Computed values

Compound; Symmetry; Theory; Remark; Total spin moment [μB per formula unit]
Pd2InSn2; P4/mbm; r²SCAN; -; 0.00
Cs3CoFeO5; P3m1; r²SCAN+rVV10; -; 0.00
Sc4CoPt3; Pmmm; r²SCAN; -; 0.00
lithium gallium sulfide; I-42d; r²SCAN+rVV10; -; 0.00
PrPd2In; Fm-3m; r²SCAN; 4f moments left out; 0.00
CaFeRuO4; P6_3mc; r²SCAN+U; the magnetic order is undecided; 0.00
Sc5Rh4Cd7; P4/mmm; r²SCAN; -; 0.00
Ta4Ni2O; Fd-3m; r²SCAN; -; 0.00
KCrP2S7; C2; LDA; other calculations of this phase find no net moment; 3.00
Re3GeAs6; I4/mmm; r²SCAN+rVV10; -; 0.00
Hf2SiO6; P2/c; r²SCAN; -; 0.00
Cr8Co; I4/mmm; r²SCAN; -; 0.00
RuReO4; P2_1; r²SCAN; -; 0.00
BiNbHTe; R3m; PBE; -; 0.00
BaBe(BF4)F3; P21; r²SCAN; -; 0.00
GdRh2As2; P4/nmm; PBE+U; another spin order may be lower; 7.16
Sr2FeTaO6; P4/mmm; LAK; other calculations of this phase find no net moment; 4.90
TiSi2(BH4)4F8; F-43m; r²SCAN+rVV10; -; 0.00
VSn4Te10; P-3m1; rVV10; another spin order may be lower; 1.84
CsMn4Sb3; P4/mmm; r²SCAN+rVV10; -; 0.00
Li2Ti4O9; P21/m; HSE06; -; 0.00
HfTaZn4; F-43m; r²SCAN; -; 0.00
Co2Ni3Al2; C2/m; AM05; another spin order may be lower; 2.9
Na3HfWO5; C2/m; r²SCAN+U; -; 0.00
Sr3In3Ga2; Cmcm; r²SCAN; -; 0.00
CsKUBr6; F-43m; HSE06; another spin order may be lower; 2.00
KSi2O4Cl; R-3m; r²SCAN+rVV10; -; 0.00
CePd5As; R-3; r²SCAN; -; 0.00
uranium oxytribromide; C2/m; r²SCAN+rVV10; -; 0.00
Mn4Zn3Pd; Im-3m; r²SCAN; -; 0.00
BaCaZn; P4/nmm; r²SCAN+rVV10; the magnetic order is undecided; 0.07
Cd4Ga3Al5S16; R-3m; r²SCANh; -; 0.00